Q: What does r2SCAN+U give for VBiO3 [P21/c, no. 14]?
A: The volume is 12.0 Å3/atom.

Task: estimate the r2SCAN+rVV10 result for RhCr3Te8 [R-3m, no. 166].
Answer: absolute local spin moment on Cr including SOC 2.92 μB, absolute local spin moment on Te including SOC 0.14 μB and total spin moment M_spin with spin–orbit coupling (SOC) 7.61 μB per formula unit

Q: What does r2SCAN+rVV10 give for Ibam SiS2(100) on P-6c2 BaTiSi3O9(11-20)?
A: The ideal work of separation is 0.142 J/m², the minimum distance across the interface d_min is 2.43 Å and the interface dipole potential step ΔV is -1.08 eV.

Q: What does r2SCAN+rVV10 with HSE06 band edges give for cubic VH2 (111) on top of 6H SiC (10-10) (remark: this method failed a lab check: a barrier's change between two metals on one substrate)?
A: The n-type SBH is 1.24 eV and the p-type SBH is 1.68 eV.

Task: estimate the HISS result for Cu2Nb [Immm, no. 71].
Answer: calculated band-gap energy 0.00 eV

Q: What does r2SCAN+U give for Zn2Fe3CrO8 [R-3m]?
A: The effective mass of electrons is 2.60 m_0.

Task: estimate the r2SCAN result for Ga2Si2O7 [P21/c, no. 14].
Answer: E_hull 32 meV per atom, atomization energy per atom 5.74 eV atom⁻¹ and density 4.24 g/cc

Q: What does r2SCAN give for Ti6Sc30N36H [P1, no. 1] (without spin polarization)?
A: The volume is 10.9 Å3/atom.

Task: estimate the r2SCAN+rVV10 result for Tm2K3SbTe6 [C2/m, no. 12].
Answer: electron density-of-states effective mass 3.6 m_0, CB effective density of states at room temperature 1.7e+20 cm^-3, energy of the next conduction band above the lowest one 0.02 eV, valence-band hole effective mass 1.1 m_0, effective hole mass for density of states calculations 4.8 m_0 and effective density of states for holes at room temperature 2.6e+20 cm^-3

Q: What does r2SCAN0 give for double perovskite TaLuBa2O6?
A: The calculated direct band gap is 6.21 eV, the density is 8.27 g/cc and the E_hull (compound itself excluded from the hull) is -103 meV per atom.

Task: estimate the r2SCAN result for kesterite-type ZnCu2GeTe4 (-2% [100] uniaxial strain).
Answer: energy relative to the unstrained structure 1.572 meV per atom and uniaxial stress (+ tensile, − compressive) -0.913 GPa

Q: What does PBEsol give for Rh2CrSe4 [C2/m, no. 12]?
A: The resistivity ρ at 300 K is 160.0 μΩ cm.
Measurements on it find a resistivity of 1000 μΩ cm (Cr3S4 type, 298 K).

Q: What does r2SCAN+rVV10 and r2SCAN give for ZnIn3AsSe4 [P1] (remark: signs depend on the cell's orientation)?
A: The piezoelectric stress coefficient e21 is 0.03 C m⁻², the piezoelectric stress coefficient e22 is 0.04 C m⁻², the piezoelectric stress coefficient e23 is 0.04 C m⁻², the piezoelectric stress coefficient e24 is 0.01 C m⁻², the piezoelectric stress coefficient e25 is 0.10 C m⁻² and the piezoelectric stress coefficient e26 is 0.11 C m⁻².

Q: What does r2SCAN+rVV10 give for Ni3In2Sn [P6/mmm]?
A: The volume is 16.8 Å3/atom.

Q: What does HSE06+SOC give for AlCdSbSe [R3m, no. 160]?
A: The intrinsic electrical conductivity divided by the relaxation time at 600 K is 8.3e-05 ×10¹⁸ per Ω m s and the intrinsic electrical conductivity divided by the relaxation time at 900 K is 0.0047 ×10¹⁸ per Ω m s.

Task: estimate the r2SCAN result for LuRhZn4 [F-43m].
Answer: E_hull 0.0 meV per atom, atomization energy per atom 3.14 eV atom⁻¹ and density 10.01 g/cc

Task: estimate the r2SCAN result for Pt6PdGe [Fmmm, no. 69].
Answer: real permittivity ε′ at 633 nm -15 and imaginary part of the dielectric constant at a wavelength of 633 nm 23

Task: estimate the r2SCAN+rVV10 result for the (110) Cu2SiTe2Se surface [Cc, no. 9].
Answer: E_surf 0.46 J/m²

Q: What does r2SCAN give for PuMg3Li2O6 [C2/m, no. 12]?
A: The net spin moment is 0.33 μB per atom.

Task: estimate the r2SCAN result for alpha-YSF [P4/nmm].
Answer: ΔE(VB1–VB2) 0.00 eV

Q: What does DD-RSH-CAM give for Zr incorporated on the Y sublattice in MgAgYF6 [P42nm, no. 102]?
A: The charge-state transition level (0/1+) referenced to the VBM is 6.81 eV, the charge-state transition level (0/1+) under the CBM is 1.97 eV, the charge-state transition level (1-/0) referenced to the VBM is 7.65 eV and the charge-state transition level (1-/0) under the CBM is 1.14 eV.

Q: What does r2SCAN+rVV10 give for MnTe2S6 [C2/m]?
A: The elastic modulus c11 is 29.1 GPa, the elastic modulus c12 is 10.8 GPa, the elastic modulus c13 is 14.6 GPa, the elastic modulus c22 is 107 GPa, the elastic modulus c23 is 25.0 GPa and the elastic modulus c33 is 63.6 GPa.

Task: estimate the r2SCAN result for PrHo3S6 [P21/m].
Answer: shear modulus 37.6 GPa, Young's modulus 97.3 GPa, Poisson's coefficient ν 0.29, density 5.84 g/cc, inverse volume compressibility 78.2 GPa and universal elastic anisotropy index 0.23

Task: estimate the r2SCAN result for Si3As4 [P-43m, no. 215].
Answer: largest component of the Pockels tensor 4.32 pm/V, max. electro-optic FOM (n³r) 212 pm/V, highest n³r normalized by the relative permittivity in the field direction 14.6 pm/V and optical index n 3.661